Calculated properties

1. triclinic PdGe12Si16P3 in P1: DFT (r2SCAN) E_hull 82 meV/atom, atomization energy per atom 4.22 eV per atom, total density of states (TDOS) at EF 0.12 per eV per atom, band value of the electronic specific heat coefficient 9.3 mJ/(mol K²), ρ_calc 3.79 g/cm3